| compound | symmetry | functional | result |
|---|---|---|---|
| hexagonal La3SbN | P63/mmc, No. 194 | r2SCAN+rVV10 | quadrupole coupling size (Sb) 11.3 MHz; highest NQR line (Sb) 3.40 MHz; field gradient Vzz (N) -0.53 ×10²¹ V/m²; field gradient's asymmetry (N) 0.00; quadrupole coupling size (N) 0.264 MHz; highest NQR line (N) 0.198 MHz |
| monoclinic Sr2S2O7 | Cm, No. 8 | r²SCAN | mean Bader charge (Sr) 1.71 e; mean Bader charge (S) 3.34 e; mean Bader charge (O) -1.44 e |